Calculated properties

PET-OMat-S (machine-learned potential) predicts that HfTaNbN3 (space group P3m1) has a unit cell volume (6 atoms) of 67.10 Å³.
PBE+D3(BJ) predicts that SnPtSe4 (space group P-3m1) has a unit cell volume (6 atoms) of 135.2 Å³.